DFT results

With DFT (r2SCAN), we obtain for Rh2B in Pnnm, orthorhombic a mean atomic volume of 11.9 Å³/atom.

With r²SCAN+rVV10, we obtain for Ag3BiTe4 in Pmn2_1, orthorhombic a DOS at EF of 0.65 per eV per atom.

With r²SCAN+U, we obtain for NiSe3O9 in Cc, monoclinic an E_above_hull of 59 meV atom⁻¹ and a density of 3.91 g/cm^3.

Calculations on an Y3AlSe2(001) slab in Immm, orthorhombic (19.0 Å film) with hybrid DFT (HSE06) yield a calculated band gap of 0.00 eV.

Calculations on Ca2PtRhO6 in C2/m, monoclinic with DFT (r2SCAN) yield a mean atomic volume of 11.2 Å³/atom.

With r²SCAN+rVV10 with dielectric-dependent hybrid r²SCAN band edges, we obtain for a tetragonal InGaSb2 (100) [zincblende (110)]/cubic ZnTe (110) junction (remark: not checked against measurements) a valence band step from the substrate to the film of 1.08 eV and a conduction band step from the substrate to the film of -1.17 eV.

Calculations on Ca4Bi6O13 in Amm2, orthorhombic with DFT (r2SCAN) yield a u_rms(Ca) along a at 298 K of 0.098 Å, a square root of the b-axis mean-square displacement of Ca at 298 K of 0.089 Å, an rms displacement of Ca along c at 298 K of 0.082 Å, a u_rms(Bi) along a at 298 K of 0.085 Å, a square root of the b-axis mean-square displacement of Bi at 298 K of 0.089 Å and an rms displacement of Bi along c at 298 K of 0.087 Å.

Calculations on cubic PbS (110) on an orthorhombic CaPtO3 (110) substrate with r²SCAN+rVV10 yield an ideal work of separation (W_sep) of 1.69 J/m2, a shortest nearest-neighbour distance across the interface of 1.66 Å and an interface dipole potential step ΔV of -1.55 eV.

As measured, In (phase not stated) has a band gap of 0 eV (a metal, no gap). With HISS, we obtain for hcp In in P63/mmc a calculated band gap of 0.00 eV.

With PET-MAD-S 1.6 (machine-learned potential), we obtain for rutile SnO2 in P4_2/mnm, tetragonal (-0.75% biaxial strain in the (100) plane) a strain energy per atom of 1.115 meV atom⁻¹ and an average in-plane stress (tensile positive) of -1.956 GPa.

Calculations on MgCd2SnO4 in Imm2, orthorhombic with rev-vdW-DF2 yield a R at 589 nm of 29.18 %, a refractive index at 589 nm of 1.988, an Im(ñ) at 589 nm of 1.516, a refractive index at 193 nm of 1.550 and an Im(ñ) at 193 nm of 1.071.

Calculations on AgAlGeTe4 in I-4 (at 600 K) with r²SCAN+rVV10 yield a median mean free path of heat-carrying phonons of 31 nm, a v_median of heat-carrying phonons of 1.7 km s⁻¹ and a median relaxation time of heat-carrying phonons of 17 ps.

Calculations on C4Cl6 in C2/m, monoclinic with SCAN0 yield a calculated Eg (direct) of 6.683 eV.

Calculations on KBiVBr6 in P-31c, trigonal with r²SCAN+U+rVV10 yield a size of the spin moment per vanadium atom with spin-orbit interaction included of 2.59 Bohr magnetons and a total spin magnetic moment with spin-orbit coupling of 2.99 μB per formula unit.

With DFT (r2SCAN), we obtain for Hf2Zn2C in R-3m, rhombohedral a R(450 nm) of 58 %, a R(550 nm) of 64 %, a R(633 nm) of 68 % and a R(650 nm) of 68 %.

Calculations on GdIr2B2 in Fddd, orthorhombic with DFT (r2SCAN) yield a formation energy of -0.82 eV atom⁻¹.